At the r2SCAN+DMFT at 600 K with a fixed double counting level, Lu2Ru (I4/mcm) shows a relative DMFT spectral weight of the magnetic ions at the poorer gap edge (taken as 0 for no gap or a gap set by a wide band) of 0.00 % and an electronic heat capacity coefficient by DMFT of 3.57 mJ/(mol K²).
According to r2SCAN, RuCrLaP2 (I-4m2) has an energy above hull (E_hull) of 57 meV per atom, an E_coh of 5.14 eV per atom, a D(E_F) of 0.35 per eV per atom, an unenhanced Sommerfeld coefficient γ of 4.10 mJ/(mol K²) and a crystal density of 6.62 g/cm³.
At the r2SCAN level, Ti4AlC2S (P-6m2) shows an energy above hull (E_hull) of 8 meV per atom, an E_coh of 6.16 eV per atom, a D(E_F) of 0.25 per eV per atom, an unenhanced Sommerfeld coefficient γ of 4.64 mJ/(mol K²) and a crystal density of 4.32 g/cm³.
At the r2SCAN level, Sc2Ba3O7 (I4/mmm) shows an energy above hull (E_hull) of 81 meV per atom, an E_coh of 5.86 eV per atom, a D(E_F) of 0.63 per eV per atom, an unenhanced Sommerfeld coefficient γ of 17.9 mJ/(mol K²) and a crystal density of 5.39 g/cm³.
At the r2SCAN level, Al3ZnPt2 (Pmc21) shows an energy above hull (E_hull) of 71 meV per atom, an E_coh of 4.77 eV per atom, a D(E_F) of 0.17 per eV per atom, an unenhanced Sommerfeld coefficient γ of 2.34 mJ/(mol K²), a crystal density of 9.92 g/cm³ and an E_form (SOC) of -0.818 eV per atom.
At the r2SCAN, harmonic, at constant volume level, Ti3O4 (I4/mmm) shows a harmonic phonon specific heat C_ph at 298 K using the r2SCAN functional of 132.3 J/(mol K).
At the PBEsol+DMFT level, Al2Pt2CoCrTi2 (P4mm) shows a coefficient of the T-linear term in the electronic heat capacity of 17.032 mJ/(mol K²).
According to r2SCAN, RuMg2La4Sr2O12 (P4/nmm) has an energy above hull (E_hull) of 42 meV per atom, an E_coh of 6.07 eV per atom, a D(E_F) of 0.07 per eV per atom, an unenhanced Sommerfeld coefficient γ of 3.4 mJ/(mol K²) and a crystal density of 6.24 g/cm³.
At the r2SCAN level, ThPt (Cmcm) shows an energy above hull (E_hull) of 0.0 meV per atom, an E_coh of 7.12 eV per atom, a D(E_F) of 0.61 per eV per atom, an unenhanced Sommerfeld coefficient γ of 2.88 mJ/(mol K²), a crystal density of 14.37 g/cm³ and an E_form (SOC) of -1.311 eV per atom.
At the PBEsol+DMFT level, HfFeAs (P-62m) (remark: not the ground state) shows a coefficient of the T-linear term in the electronic heat capacity of 25.218 mJ/(mol K²).
According to r2SCAN, RuYb2H6 (Fm-3m) has a molar heat capacity at constant volume at 50 K of 37.8 J/(mol K), a molar heat capacity at constant volume at 100 K of 62.1 J/(mol K), a molar heat capacity at constant volume at 200 K of 86.4 J/(mol K), a molar heat capacity at constant volume at 298 K of 112.5 J/(mol K), a molar heat capacity at constant volume at 600 K of 166.5 J/(mol K) and a molar heat capacity at constant volume at 1000 K of 197.1 J/(mol K).
At the r2SCAN+rVV10 level, amorphous As–Te–S (12 at.% As, 50 at.% Te and 38 at.% S) (remark: a learned potential made the glass) shows a vibrational contribution to the entropy at 300 K of 5.14 k_B per atom and a zero-point vibrational energy (ZPVE) of 26.9 meV per atom.
At the r2SCAN+rVV10, harmonic level, SF7B (R3m) shows a r2SCAN ratio of the top to the bottom of the first phonon gap (1 if gapless) of 1.19, an E_ZPE (r2SCAN) of 79.2 meV per atom and a harmonic vibrational entropy at 298 K from r2SCAN of 212.4 J/(mol K).
At the r2SCAN level, Co3MnHf4 (Pmmm) shows an energy above hull (E_hull) of 38 meV per atom, an E_coh of 5.66 eV per atom, a D(E_F) of 0.36 per eV per atom, an unenhanced Sommerfeld coefficient γ of 6.72 mJ/(mol K²), a crystal density of 12.47 g/cm³ and an E_form (SOC) of -0.318 eV per atom.
At the PET-OMAD-S (machine-learned potential) level, RhAuO2 (R-3m) shows a 298.15 K entropy of 87.32 J/(mol K).
At the r2SCAN level, IrBiO4 (C2/c) shows an energy above hull (E_hull) of 7 meV per atom, an E_coh of 4.50 eV per atom, a D(E_F) of 0.28 per eV per atom, an unenhanced Sommerfeld coefficient γ of 3.96 mJ/(mol K²), a crystal density of 10.45 g/cm³ and an E_form (SOC) of -0.982 eV per atom.